Calculated properties

Formula, Space group, Theory, Unit cell volume [Å³], Number of formula units Z
RuLa2SbSe, "P4/nmm, no. 129", DFT-PBE, 267.0, 2